Computed values

When NaTaB2O6 (#4) is calculated with HSE06, the unit cell volume (20 atoms) is 269.0 Å³ and the volume per atom is 13.45 Å³.